DFT results

TiTa3N4 (Pm-3m); DFT-r2SCAN; V_zz(Ti): 0.00 ×10²¹ V/m²; V_zz(Ta): 2.03 ×10²¹ V/m²; asymmetry parameter η of the Ta EFG tensor: 0.00; Ta quadrupolar coupling constant C_Q (absolute value): 156 MHz; highest NQR transition frequency for Ta: 33.4 MHz
La3CoIn3Sn2 (P-62m, No. 189); DFT-r2SCAN; V_zz(Sn): -18.0 ×10²¹ V/m²; asymmetry parameter η of the Sn EFG tensor: 0.00
Y6Zn5Sn (Cmmm, No. 65); DFT-r2SCAN; V_zz(Sn): -2.23 ×10²¹ V/m²; asymmetry parameter η of the Sn EFG tensor: 0.55
Hf4InSiC2 (P-6m2, No. 187); DFT-r2SCAN; V_zz(C): 0.22 ×10²¹ V/m²; asymmetry parameter η of the C EFG tensor: 0.00
Y3Pd2Al7 (R-3m, No. 166); DFT-r2SCAN; V_zz(Pd): -0.39 ×10²¹ V/m²; asymmetry parameter η of the Pd EFG tensor: 0.00; Pd quadrupolar coupling constant C_Q (absolute value): 6.22 MHz; highest NQR transition frequency for Pd: 1.87 MHz
BaLaPdS3 (Cmcm, No. 63); r2SCAN+rVV10; V_zz(Ba): 2.52 ×10²¹ V/m²; asymmetry parameter η of the Ba EFG tensor: 0.95; Ba quadrupolar coupling constant C_Q (absolute value): 14.4 MHz; highest NQR transition frequency for Ba: 8.21 MHz; V_zz(La): 2.61 ×10²¹ V/m²; asymmetry parameter η of the La EFG tensor: 0.62
Ca2Pd5Si3 (Ibam, No. 72); DFT-r2SCAN; V_zz(Ca): 0.63 ×10²¹ V/m²; asymmetry parameter η of the Ca EFG tensor: 0.63; Ca quadrupolar coupling constant C_Q (absolute value): 0.618 MHz; highest NQR transition frequency for Ca: 0.127 MHz
Pu2RuAg (P4/mmm, No. 123); DFT-r2SCAN; V_zz(Ru): 4.53 ×10²¹ V/m²; asymmetry parameter η of the Ru EFG tensor: 0.00; Ru quadrupolar coupling constant C_Q (absolute value): 50.4 MHz; highest NQR transition frequency for Ru: 15.1 MHz; V_zz(Ag): 4.47 ×10²¹ V/m²; asymmetry parameter η of the Ag EFG tensor: 0.00
MnNi12Sn3 (P4/mmm, No. 123); DFT-r2SCAN; V_zz(Mn): 0.47 ×10²¹ V/m²; asymmetry parameter η of the Mn EFG tensor: 0.00; Mn quadrupolar coupling constant C_Q (absolute value): 3.73 MHz; highest NQR transition frequency for Mn: 1.12 MHz
Ti6MoIn5 (C2/m, No. 12); DFT-r2SCAN; V_zz(Mo): -5.00 ×10²¹ V/m²; asymmetry parameter η of the Mo EFG tensor: 0.42; Mo quadrupolar coupling constant C_Q (absolute value): 2.66 MHz; highest NQR transition frequency for Mo: 0.772 MHz
Pt6ZnAl (P4/mmm, No. 123); DFT-r2SCAN; V_zz(Zn): 0.58 ×10²¹ V/m²; asymmetry parameter η of the Zn EFG tensor: 0.00; Zn quadrupolar coupling constant C_Q (absolute value): 1.70 MHz; highest NQR transition frequency for Zn: 0.510 MHz; V_zz(Al): -0.23 ×10²¹ V/m²; asymmetry parameter η of the Al EFG tensor: 0.00
GeVO2 (C2/m, No. 12); r2SCAN+U; V_zz(Ge): 7.84 ×10²¹ V/m²; asymmetry parameter η of the Ge EFG tensor: 0.09; Ge quadrupolar coupling constant C_Q (absolute value): 37.2 MHz; highest NQR transition frequency for Ge: 6.19 MHz; V_zz(V): -7.07 ×10²¹ V/m²; asymmetry parameter η of the V EFG tensor: 0.62
Cs11RbO3 (Pmn2_1, No. 31); r2SCAN+rVV10; V_zz(Rb): 1.01 ×10²¹ V/m²; asymmetry parameter η of the Rb EFG tensor: 0.40; Rb quadrupolar coupling constant C_Q (absolute value): 3.27 MHz; highest NQR transition frequency for Rb: 1.68 MHz
Rb3BaNi2F9 (P-3m1); r2SCAN+U; V_zz(Ba): -20.0 ×10²¹ V/m²; asymmetry parameter η of the Ba EFG tensor: 0.00; Ba quadrupolar coupling constant C_Q (absolute value): 114 MHz; highest NQR transition frequency for Ba: 57.0 MHz; V_zz(Ni): 0.133 ×10²¹ V/m²; asymmetry parameter η of the Ni EFG tensor: 0.00
MgTi2In2 (P4/mbm); DFT-r2SCAN; V_zz(Mg): 0.15 ×10²¹ V/m²; asymmetry parameter η of the Mg EFG tensor: 0.00; Mg quadrupolar coupling constant C_Q (absolute value): 0.713 MHz; highest NQR transition frequency for Mg: 0.214 MHz; V_zz(Ti): -4.74 ×10²¹ V/m²; asymmetry parameter η of the Ti EFG tensor: 0.50
Cs2NpTa3O12 (R-3m, No. 166); DFT-r2SCAN; V_zz(Ta): 30.1 ×10²¹ V/m²; asymmetry parameter η of the Ta EFG tensor: 0.13; Ta quadrupolar coupling constant C_Q (absolute value): 2304 MHz; highest NQR transition frequency for Ta: 493 MHz
NbMnPd4 (C2/m, No. 12); DFT-r2SCAN; V_zz(Nb): 1.97 ×10²¹ V/m²; asymmetry parameter η of the Nb EFG tensor: 0.92; Nb quadrupolar coupling constant C_Q (absolute value): 15.2 MHz; highest NQR transition frequency for Nb: 2.36 MHz; V_zz(Mn): 2.26 ×10²¹ V/m²; asymmetry parameter η of the Mn EFG tensor: 0.77
Ni5AgZn6 (Cmmm, No. 65); DFT-r2SCAN; V_zz(Ag): 6.05 ×10²¹ V/m²; asymmetry parameter η of the Ag EFG tensor: 0.03
SrNiCu2 (R-3m, No. 166); DFT-r2SCAN; V_zz(Sr): -9.19 ×10²¹ V/m²; asymmetry parameter η of the Sr EFG tensor: 0.00; Sr quadrupolar coupling constant C_Q (absolute value): 67.8 MHz; highest NQR transition frequency for Sr: 11.3 MHz; V_zz(Ni): 0.96 ×10²¹ V/m²; asymmetry parameter η of the Ni EFG tensor: 0.00
Ti8AlSn2 (C2/m, No. 12); DFT-r2SCAN; V_zz(Al): 0.67 ×10²¹ V/m²; asymmetry parameter η of the Al EFG tensor: 0.02; Al quadrupolar coupling constant C_Q (absolute value): 2.39 MHz; highest NQR transition frequency for Al: 0.718 MHz; V_zz(Sn): 7.58 ×10²¹ V/m²; asymmetry parameter η of the Sn EFG tensor: 0.13
Rh3AgIn4 (R-3m, No. 166); DFT-r2SCAN; V_zz(Ag): 1.13 ×10²¹ V/m²; asymmetry parameter η of the Ag EFG tensor: 0.00
NbWMo6 (P4/mmm, No. 123); DFT-r2SCAN; V_zz(Nb): 0.68 ×10²¹ V/m²; asymmetry parameter η of the Nb EFG tensor: 0.00; Nb quadrupolar coupling constant C_Q (absolute value): 5.26 MHz; highest NQR transition frequency for Nb: 0.876 MHz; V_zz(W): -2.20 ×10²¹ V/m²; asymmetry parameter η of the W EFG tensor: 0.00
C11H9BrN2O2 (P-1, No. 2); r2SCAN+rVV10; V_zz(Br): 72.3 ×10²¹ V/m²; asymmetry parameter η of the Br EFG tensor: 0.08; Br quadrupolar coupling constant C_Q (absolute value): 540 MHz; highest NQR transition frequency for Br: 270 MHz
C22H12S (P2_1, No. 4); r2SCAN+rVV10; V_zz(S): -19.4 ×10²¹ V/m²; asymmetry parameter η of the S EFG tensor: 0.90; S quadrupolar coupling constant C_Q (absolute value): 32.5 MHz; highest NQR transition frequency for S: 18.3 MHz